Computed values

When monoclinic sodium cerium plutonium sulfide (Na2CePuS4) [P2/m, #10] is calculated with r2SCAN, the CBM effective mass is 18.00 m0.
We ran r2SCAN on monoclinic lutetium tin oxide (Lu2Sn4O7) [P21, #4] and found that its shear modulus G is 26 GPa and its Young's modulus is 61 GPa.